First-principles data

[PBEsol+D3] PbZn3Se2STe (Cm), on the lattice of CdZn3Se2STe: calculated VBM–CBM gap = 0.4 eV
[r²SCAN+rVV10] K3SnCl6 (R-3): calculated VBM–CBM gap = 1.3 eV